compound	symmetry	system	functional	remark	result
InAg₅F₈	#12	electron carriers	HSE06+SOC	-	300 K Seebeck coefficient when doped to 1e+18 carriers per cubic centimeter -402 μV/K; 300 K Seebeck coefficient when doped to 1e+19 carriers per cubic centimeter -211 μV/K; 300 K Seebeck coefficient when doped to 1e+20 carriers per cubic centimeter -68 μV/K
rhombohedral AlF₃	-	electron carriers	r²SCAN+SOC	-	300 K Seebeck coefficient when doped to 1e+18 carriers per cubic centimeter -416 μV/K; 300 K Seebeck coefficient when doped to 1e+19 carriers per cubic centimeter -224 μV/K; 300 K Seebeck coefficient when doped to 1e+20 carriers per cubic centimeter -74 μV/K
half-Heusler BiNiLu	-	electron carriers	HSE06+SOC	-	300 K Seebeck coefficient when doped to 1e+18 carriers per cubic centimeter -32 μV/K; 300 K Seebeck coefficient when doped to 1e+19 carriers per cubic centimeter -219 μV/K; 300 K Seebeck coefficient when doped to 1e+20 carriers per cubic centimeter -184 μV/K; 300 K Seebeck coefficient when doped to 1e+21 carriers per cubic centimeter -43 μV/K
Zn₂Cu₂Ca₃As₄	#164	electron carriers	r²SCAN+SOC	The undoped crystal's own electrons and holes change the coefficient by 10 μV/K or more up to 10¹⁸ per cm³ at 300 K, up to 10¹⁹ at 600 K and up to 10²⁰ at 900 K, and the second set's often at heavier doping and lower temperature too. Those values, of which some even have their sign reversed, hang on the gap, and on giving electrons and holes the same relaxation time. r2SCAN usually makes a gap too narrow. HSE06 gives these bands a gap of 0.61 eV	300 K Seebeck coefficient when doped to 1e+18 carriers per cubic centimeter -344 μV/K; 300 K Seebeck coefficient when doped to 1e+19 carriers per cubic centimeter -204 μV/K; 300 K Seebeck coefficient when doped to 1e+20 carriers per cubic centimeter -115 μV/K; 300 K Seebeck coefficient when doped to 1e+21 carriers per cubic centimeter -56 μV/K
Ca₃GeO	#62	hole carriers	HSE06+SOC	-	300 K Seebeck coefficient when doped to 1e+18 carriers per cubic centimeter 353 μV/K; 300 K Seebeck coefficient when doped to 1e+19 carriers per cubic centimeter 177 μV/K; 300 K Seebeck coefficient when doped to 1e+20 carriers per cubic centimeter 74 μV/K
Ag2GeF6	P21/c	electrons	r²SCAN+SOC	-	300 K Seebeck coefficient when doped to 1e+18 carriers per cubic centimeter -402 μV/K; 300 K Seebeck coefficient when doped to 1e+19 carriers per cubic centimeter -212 μV/K; 300 K Seebeck coefficient when doped to 1e+20 carriers per cubic centimeter -68 μV/K
rock-salt BaO	-	hole carriers	r²SCAN+SOC	-	300 K Seebeck coefficient when doped to 1e+18 carriers per cubic centimeter 657 μV/K; 300 K Seebeck coefficient when doped to 1e+19 carriers per cubic centimeter 459 μV/K; 300 K Seebeck coefficient when doped to 1e+20 carriers per cubic centimeter 267 μV/K; 300 K Seebeck coefficient when doped to 1e+21 carriers per cubic centimeter 109 μV/K
Ga₂BaSiS₆	#1	electron carriers	HSE06+SOC	-	300 K Seebeck coefficient when doped to 1e+18 carriers per cubic centimeter -406 μV/K; 300 K Seebeck coefficient when doped to 1e+19 carriers per cubic centimeter -216 μV/K; 300 K Seebeck coefficient when doped to 1e+20 carriers per cubic centimeter -76 μV/K; 300 K Seebeck coefficient when doped to 1e+21 carriers per cubic centimeter -41 μV/K
AlBiBr₆	#2	hole carriers	HSE06+SOC	-	300 K Seebeck coefficient when doped to 1e+18 carriers per cubic centimeter 668 μV/K; 300 K Seebeck coefficient when doped to 1e+19 carriers per cubic centimeter 470 μV/K; 300 K Seebeck coefficient when doped to 1e+20 carriers per cubic centimeter 276 μV/K; 300 K Seebeck coefficient when doped to 1e+21 carriers per cubic centimeter 101 μV/K
TiZrPb₂O₆	#160	electron carriers	HSE06+SOC	-	300 K Seebeck coefficient when doped to 1e+18 carriers per cubic centimeter -488 μV/K; 300 K Seebeck coefficient when doped to 1e+19 carriers per cubic centimeter -292 μV/K; 300 K Seebeck coefficient when doped to 1e+20 carriers per cubic centimeter -122 μV/K; 300 K Seebeck coefficient when doped to 1e+21 carriers per cubic centimeter -64 μV/K
NdTeCl	#129	hole carriers	r²SCAN+SOC	The undoped crystal's own electrons and holes change the coefficient by 10 μV/K or more up to 10¹⁸ per cm³ at 600 K and up to 10¹⁹ at 900 K, and the second set's often at heavier doping and lower temperature too. Those values hang on the gap, and on giving electrons and holes the same relaxation time. r2SCAN usually makes a gap too narrow. In the DFT code and without spin-orbit coupling, HSE06 gives these bands a gap of 1.00 eV	300 K Seebeck coefficient when doped to 1e+18 carriers per cubic centimeter 398 μV/K; 300 K Seebeck coefficient when doped to 1e+19 carriers per cubic centimeter 210 μV/K; 300 K Seebeck coefficient when doped to 1e+20 carriers per cubic centimeter 81 μV/K; 300 K Seebeck coefficient when doped to 1e+21 carriers per cubic centimeter 21 μV/K
V₂ZrSrO₈	#12	electron carriers	r²SCAN+SOC	-	300 K Seebeck coefficient when doped to 1e+18 carriers per cubic centimeter -545 μV/K; 300 K Seebeck coefficient when doped to 1e+19 carriers per cubic centimeter -349 μV/K; 300 K Seebeck coefficient when doped to 1e+20 carriers per cubic centimeter -167 μV/K; 300 K Seebeck coefficient when doped to 1e+21 carriers per cubic centimeter -36 μV/K
WMoS4	Cmm2	electrons	HSE06+SOC	-	300 K Seebeck coefficient when doped to 1e+18 carriers per cubic centimeter -581 μV/K; 300 K Seebeck coefficient when doped to 1e+19 carriers per cubic centimeter -386 μV/K; 300 K Seebeck coefficient when doped to 1e+20 carriers per cubic centimeter -207 μV/K; 300 K Seebeck coefficient when doped to 1e+21 carriers per cubic centimeter -66 μV/K
Sr₅Ge₃	#140	electron carriers	HSE06+SOC	-	300 K Seebeck coefficient when doped to 1e+18 carriers per cubic centimeter 37 μV/K; 300 K Seebeck coefficient when doped to 1e+19 carriers per cubic centimeter 33 μV/K; 300 K Seebeck coefficient when doped to 1e+20 carriers per cubic centimeter -19 μV/K; 300 K Seebeck coefficient when doped to 1e+21 carriers per cubic centimeter -25 μV/K
Ba2TbSbO6	Fm-3m	electrons	DFT-HSE06	-	300 K Seebeck coefficient when doped to 1e+18 carriers per cubic centimeter -366 μV/K; 300 K Seebeck coefficient when doped to 1e+19 carriers per cubic centimeter -180 μV/K; 300 K Seebeck coefficient when doped to 1e+20 carriers per cubic centimeter -53 μV/K
ordered Ba₀.₇₅Sr₀.₂₅O	#65	electron carriers	HSE06+SOC	-	300 K Seebeck coefficient when doped to 1e+18 carriers per cubic centimeter -471 μV/K; 300 K Seebeck coefficient when doped to 1e+19 carriers per cubic centimeter -282 μV/K; 300 K Seebeck coefficient when doped to 1e+20 carriers per cubic centimeter -131 μV/K; 300 K Seebeck coefficient when doped to 1e+21 carriers per cubic centimeter -37 μV/K